Simulation summary

When the Ti-Co-Ga compound Ti4CoGa3 (Pmm2, #25) is calculated with PET-OMat-S (machine-learned potential) (remark: without LO-TO splitting), the highest zone-center phonon frequency is 292 cm⁻¹.
When the Zr-Ta-Mo compound ZrTa5Mo6 (Immm, #71) is calculated with r²SCAN, the states at the Fermi level per eV per atom of its element (Zr 4d) is 0.67, the states at the Fermi level per eV per atom of its element (Ta 5d) is 0.46 and the states at the Fermi level per eV per atom of its element (Mo 4d) is 0.86.